MoFe8 (I4/mmm) | PET-OMat-S (machine-learned potential) | unit cell volume 200.6 Å³ | number of atoms in the cell 18
rhombohedral As1 Cd1 S1 Sc1 (R3m) | r2SCAN meta-GGA | cell volume V (hexagonal axes) 322.5 Å³ | number of formula units Z 3
AuCd-type NbPt | SG4 | unit cell volume (Z = 2) 63.42 Å³
LiCrTe2 (I41/amd) | r2SCAN meta-GGA | volume of the unit cell 378.4 Å³ | number of formula units Z 4